Simulation summary

Task: estimate the r2SCAN+rVV10 result for As2 Ga1 K2 Na1 (Ibam, no. 72) (remark: without LO-TO splitting).
Answer: top zone-centre optical mode 232 cm⁻¹

Task: estimate the r2SCAN result for a dilute Cu dopant in ε-W$_{2}$C (remark: it replaces W; with a chemical potential of 0.0 eV for the replaced atom).
Answer: solution energy referenced to the solute's elemental chemical potential 1.08 eV

Q: What does r2SCAN give for Li1 Se2 Tb1 (R-3m, no. 166)?
A: The n-type DOS effective mass is 1.1 mₑ, the effective density of states for electrons at T = 300 K is 3.1e+19 cm^-3, the energy of the next conduction band above the lowest one is 2.66 eV, the effective hole mass is 0.76 mₑ, the DOS effective mass m*$_{DOS}$ (holes) is 2.1 mₑ and the effective density of states at the valence band edge at 300 K is 7.4e+19 cm^-3.

Task: estimate the r2SCAN result for interstitial He in CaPt5 (P6/mmm).
Answer: interstitial helium binding energy -1.00 eV, ΔV on adding one He atom 2.7 Å^3 and net spin moment change of the simulation cell after inserting one helium atom 0.00 μ_B

Task: estimate the r2SCAN+rVV10 result for At6 Cs2 K1 Sc1 (Fm-3m, no. 225).
Answer: average net Bader charge per Cs atom 0.86 e, average net Bader charge per K atom 0.78 e, average net Bader charge per Sc atom 1.75 e and average net Bader charge per At atom -0.71 e

Q: What does r2SCAN give for CaNd2S2F4 (I4/mmm)?
A: The volume per atom is 16 Å³/atom.

Q: What does r2SCAN give for a dilute Al dopant in C49 TiSi$_{2}$ (Cmcm, no. 63) (remark: it replaces Si; with a chemical potential of -0.05 eV for the replaced atom)?
A: The solution energy referenced to the solute's elemental chemical potential is -0.17 eV.

Q: What does PBEsol give for Al2 Au1 Cu1 Se4 (I-4, no. 82)?
A: The hole effective mass (harmonic mean over directions) is 0.256 mₑ, the isotropic shear modulus μ (Hill approximation) is 21.81 GPa, the E$_{Hill}$ is 59.40 GPa, the single-crystal elastic constant C11 is 91.97 GPa and the single-crystal elastic constant C12 is 60.65 GPa.

Task: estimate the r2SCAN result for CrPt6Sb (P4/mmm).
Answer: volume per atom 16 Å³/atom

Task: estimate the r2SCAN result for the random-alloy phase of Nb$_{0.733}$W$_{0.267}$B (Cmcm, no. 63).
Answer: formation energy -0.7 eV atom⁻¹

Q: What does r2SCAN give for O6 Sr2 Y1 Zr1 (P2$_{1}$/c, no. 14)?
A: The lattice vibrational free energy at 50 K is 47 meV/atom, the lattice vibrational free energy at 100 K is 45 meV/atom, the lattice vibrational free energy at 200 K is 30 meV/atom, the lattice vibrational free energy at 298 K is 7 meV/atom, the lattice vibrational free energy at 600 K is -104 meV/atom and the lattice vibrational free energy at 1000 K is -308 meV/atom.

Task: estimate the PBEsol result for Co1 Nb1 Si1 (F-43m, no. 216) (+1.5% strain applied along the [111] axis) (remark: without LO-TO splitting).
Answer: top zone-centre optical mode 339 cm⁻¹

Task: estimate the PET-OMat-S (machine-learned potential) result for Pd4 Pt3 (R3, no. 146).
Answer: softest optical mode frequency at q = 0 (negative if unstable) 95.91 cm⁻¹

Q: What does HSE06 give for TiNbCd8 (P4/m) (on the lattice of TiNbAu8)?
A: The calculated bandgap energy is 0.0 eV.

Task: estimate the r2SCAN result for Br1 Lu3 O4 (P4/mmm, no. 123) (remark: doubtful).
Answer: hole effective mass (harmonic mean over directions) 1.227 mₑ

Task: estimate the r2SCAN+rVV10 result for Fd-3m YIr2(111) on P63/mmc Cd(0001).
Answer: work of separation per unit area 2.67 J/m^2, shortest nearest-neighbor distance across the interface 2.73 angstrom and interfacial contact potential -0.18 eV